r2SCAN meta-GGA run on HfRhAu (space group #129) finished: shear modulus = 45 GPa, Young's modulus = 124 GPa
PBE+D3(BJ) run on alpha-tin monoxide, 2D form, 1 layer finished: cleavage energy = 0.5 J/m2
r2SCAN+rVV10 run on KWOF5 (space group #8) finished: volume = 15 Å³/atom
HSE06+D3 run on Rb3Mn2OsH9 (space group #166) finished: largest atomic moment = 3.83 μB, magnetisation = 0.00 T, lead of parallel spins over the best other order = -10 meV per magnetic atom
r2SCAN meta-GGA run on Re2TcRh2 (space group #160) finished: density = 15.83 g/cm³, cohesive energy = 6.55 eV/atom, states at Fermi level = 0.78 per eV per atom
DFT (PBE) run on B2 RuAl (space group Pm-3m), -1% biaxial strain in the (001) plane finished: density of states within about 0.2 eV of the Fermi level = 0.791 states/eV per atom, mean Fermi velocity = 5.539 10⁵ m/s, Drude plasma energy (mean over directions) = 7.749 eV, Drude plasma energy (in the basal plane) = 7.742 eV, Drude plasma energy (along c) = 7.762 eV, resistivity times mean free path, ρλ (mean over directions) = 5.609 10⁻¹⁶ Ω m²
PET-OMAD-S (machine-learned potential) run on CoNi3Si8 (space group #221) finished: bulk modulus = 164 GPa
HSE06 hybrid DFT run on S3O4Cl4 (space group P1) finished: theoretical band gap = 3.5 eV
r2SCAN meta-GGA run on GdPtAu (space group Pnma) (remark: the magnetic order is undecided) finished: net moment = 0.0 μB/atom
GW (G0W0 from PBE) run on carbon (space group #227), at 12 GPa finished: theoretical band gap = 5.6 eV; vs experiment: C (diamond, Fd-3m) at ambient pressure: band gap = 5.4 eV (0 K)
r2SCAN meta-GGA run on TlSe-type thallium indium disulfide (space group #140) finished: energy of formation = -0.7 eV/atom
DFT (PBEsol) run on LuNi2 Laves phase (space group #227) (remark: without LO-TO splitting) finished: top optical phonon = 294 cm-1
DFT-LDA run on AgCuAl2 (space group P-6m2) finished: volume = 14 Å³/atom
HSE06 defect energies with mass action run on 650 °C-annealed MoTe2 with a MoSe2 content of 10% and niobium doping of 10^20.2 cm⁻³ (growth conditions: 800 °C, anion share 0.6, 10^−0.5 bar hydrogen) finished: log10 of the holes per cm³ = 19.66, log10 of the solubility per cm³ = 21.06, supersaturation = -0.420 eV
SevenNet-0 (machine-learned potential) run on CuBaAs (space group P-6m2) finished: bulk modulus = 49 GPa
r2SCAN+rVV10 with independent particles and HSE06's gap, at long wavelengths run on Li2CaTeI2 (space group #160) finished: long-wave birefringence by independent particles = 0.026, long-wave refractive index by independent particles = 2.02